Computed values

crystal; space group; functional; conventional cell volume (Z = 1) [Å³]
trigonal RuPt₂; P-3m1; DFT (PBEsol); 43.39